Computed values

SrAu6Zn6 (Immm) | r2SCAN | C_abs/V of a small sphere in water (400–700 nm): 15 μm²/μm³ | C_abs/V of a small sphere in water (700–1350 nm): 2.4 μm²/μm³
Sc3Al5O12 (Ia-3d) | r2SCAN | average phonon frequency of the Sc atoms: 245 cm⁻¹ | average phonon frequency of the Al atoms: 470 cm⁻¹ | average phonon frequency of the O atoms: 493 cm⁻¹
ordered Mg0.125Cd0.875Te (F-43m) | r2SCAN+rVV10 | V/N: 34 Å³/atom
TaSnSSe3 (P3m1) | PBEsol | computed band gap Eg: 0.0 eV